First-principles data

r2SCAN predicts that BaSr2Ag (Pnma) has an energy above the convex hull of 18 meV/atom, a cohesive energy Ec of 2.26 eV atom⁻¹ and a ρ of 3.83 g cm⁻³.
r2SCAN gives cubic Fr2AgBiF6 (Fm-3m) an energy above the convex hull of 0.0 meV/atom, a ρ of 6.96 g cm⁻³ and an E_form (SOC) of -2.396 eV atom⁻¹.
r2SCAN predicts that monoclinic RbCoC4O4 (C2/c) has an energy above the convex hull of 257 meV/atom, a cohesive energy Ec of 5.62 eV atom⁻¹ and a ρ of 2.24 g cm⁻³.
r2SCAN+U predicts that rhombohedral SrNi2TeO6 (R3) has an energy above the convex hull of 67 meV/atom, a ρ of 5.94 g cm⁻³ and an E_form (SOC) of -1.677 eV atom⁻¹.
r2SCAN+rVV10 gives orthorhombic Cs2RhVS4 (Fddd) an energy above the convex hull of 69 meV/atom, a cohesive energy Ec of 4.24 eV atom⁻¹ and a ρ of 3.91 g cm⁻³.
r2SCAN+rVV10 gives K3Tl3CaBr8 (R-3m) an energy above the convex hull of 30 meV/atom, a cohesive energy Ec of 3.21 eV atom⁻¹, a ρ of 4.19 g cm⁻³ and an E_form (SOC) of -1.578 eV atom⁻¹.
r2SCAN predicts that Bi3O4Br (Pnna) has an energy above the convex hull of 4 meV/atom, a cohesive energy Ec of 3.74 eV atom⁻¹, a ρ of 8.06 g cm⁻³ and an E_form (SOC) of -1.133 eV atom⁻¹.
r2SCAN predicts that monoclinic Na3BN2 (P2_1/c) has an energy above the convex hull of 0.0 meV/atom, a cohesive energy Ec of 3.81 eV atom⁻¹ and a ρ of 2.19 g cm⁻³. Experimentally, it has a density of 2.15 g/cm³ (monoclinic, X-ray density from lattice parameters).
r2SCAN gives tetragonal FrHF2 (I4/mcm) an energy above the convex hull of 0.0 meV/atom, a ρ of 5.56 g cm⁻³ and an E_form (SOC) of -2.365 eV atom⁻¹.
r2SCAN+U predicts that orthorhombic NaNpO2(OH)2 (P2_12_12_1) has an energy above the convex hull of 0.0 meV/atom and a ρ of 6.02 g cm⁻³.
r2SCAN+rVV10 predicts that BaTeS3 (Pnma) has an energy above the convex hull of 0.0 meV/atom, a cohesive energy Ec of 3.88 eV atom⁻¹, a ρ of 4.25 g cm⁻³ and an E_form (SOC) of -1.083 eV atom⁻¹.
r2SCAN+rVV10 gives trigonal Tb2GeBr2 (P-3m1) (remark: 4f levels left out) an energy above the convex hull of 0.0 meV/atom and a ρ of 6.33 g cm⁻³.
r2SCAN+rVV10 predicts that triclinic CuSe6Cl2 (P-1) has an energy above the convex hull of 29 meV/atom, a cohesive energy Ec of 2.79 eV atom⁻¹ and a ρ of 4.50 g cm⁻³.
r2SCAN+rVV10 predicts that monoclinic PbN2Br2 (C2/m) has an energy above the convex hull of 37 meV/atom, a cohesive energy Ec of 3.75 eV atom⁻¹, a ρ of 4.23 g cm⁻³ and an E_form (SOC) of -0.558 eV atom⁻¹.
r2SCAN+rVV10 predicts that rhombohedral Ag3BiSe3 (R3c) has an energy above the convex hull of 46 meV/atom, a cohesive energy Ec of 3.08 eV atom⁻¹, a ρ of 7.61 g cm⁻³ and an E_form (SOC) of -0.167 eV atom⁻¹.
r2SCAN+rVV10 predicts that orthorhombic KTlS3 (Cmc2_1) has an energy above the convex hull of 17 meV/atom, a cohesive energy Ec of 3.12 eV atom⁻¹, a ρ of 4.34 g cm⁻³ and an E_form (SOC) of -0.593 eV atom⁻¹.
r2SCAN+U predicts that MnScPaO6 (P312) has an energy above the convex hull of 54 meV/atom, a ρ of 6.58 g cm⁻³ and an E_form (SOC) of -3.237 eV atom⁻¹.
r2SCAN predicts that K2Na2ThO4 (C2/m) has an energy above the convex hull of 11 meV/atom, a cohesive energy Ec of 4.67 eV atom⁻¹, a ρ of 4.17 g cm⁻³ and an E_form (SOC) of -2.317 eV atom⁻¹.
r2SCAN+rVV10 gives tetragonal Ba2HfTe2S2 (I4/mmm) an energy above the convex hull of 0.0 meV/atom, a cohesive energy Ec of 5.22 eV atom⁻¹, a ρ of 5.91 g cm⁻³ and an E_form (SOC) of -2.033 eV atom⁻¹.
r2SCAN+rVV10 gives tetragonal Fr3Sn2Br7 (I4/mmm) an energy above the convex hull of 5 meV/atom, a ρ of 4.93 g cm⁻³ and an E_form (SOC) of -1.436 eV atom⁻¹.
r2SCAN predicts that monoclinic Ba2LaAg5S6 (C2/m) has an energy above the convex hull of 0.0 meV/atom, a cohesive energy Ec of 4.13 eV atom⁻¹ and a ρ of 5.66 g cm⁻³.
r2SCAN+rVV10 gives Na2Ce2US6 (C2/m) an energy above the convex hull of 72 meV/atom, a cohesive energy Ec of 5.18 eV atom⁻¹ and a ρ of 4.37 g cm⁻³.
r2SCAN+rVV10 predicts that orthorhombic Sr6AsP2 (Pnnm) has an energy above the convex hull of 75 meV/atom, a cohesive energy Ec of 3.45 eV atom⁻¹ and a ρ of 3.10 g cm⁻³.
r2SCAN predicts that La2CuZrO6 (P21/m) has an energy above the convex hull of 29 meV/atom, a cohesive energy Ec of 6.59 eV atom⁻¹ and a ρ of 6.61 g cm⁻³.
r2SCAN+rVV10 gives cubic Fr2TlAsCl6 (Fm-3m) an energy above the convex hull of 20 meV/atom, a ρ of 4.79 g cm⁻³ and an E_form (SOC) of -1.537 eV atom⁻¹.
r2SCAN+rVV10 gives tetragonal PaI4F (I4/m) an energy above the convex hull of 27 meV/atom, a cohesive energy Ec of 3.88 eV atom⁻¹, a ρ of 5.27 g cm⁻³ and an E_form (SOC) of -1.634 eV atom⁻¹.
r2SCAN predicts that triclinic Al17O21N3 (P1) has an energy above the convex hull of 52 meV/atom, a cohesive energy Ec of 6.31 eV atom⁻¹ and a ρ of 3.70 g cm⁻³.
r2SCAN+rVV10 predicts that Cs2Cu2SeS (Amm2) has an energy above the convex hull of 2 meV/atom, a cohesive energy Ec of 3.46 eV atom⁻¹ and a ρ of 4.09 g cm⁻³.
r2SCAN predicts that orthorhombic Y3MnS6 (Cmc2_1) has an energy above the convex hull of 83 meV/atom, a cohesive energy Ec of 5.28 eV atom⁻¹ and a ρ of 3.73 g cm⁻³.
r2SCAN+rVV10 gives triclinic InPSe3S (P1) an energy above the convex hull of 23 meV/atom, a cohesive energy Ec of 3.28 eV atom⁻¹ and a ρ of 4.28 g cm⁻³.
r2SCAN+rVV10 predicts that C14H15NO4 (P-1) has an energy above the convex hull of 153 meV/atom, a cohesive energy Ec of 4.99 eV atom⁻¹ and a ρ of 1.53 g cm⁻³.
r2SCAN gives tetragonal BaNbO2N (P4mm) an energy above the convex hull of 25 meV/atom, a cohesive energy Ec of 6.31 eV atom⁻¹ and a ρ of 6.26 g cm⁻³.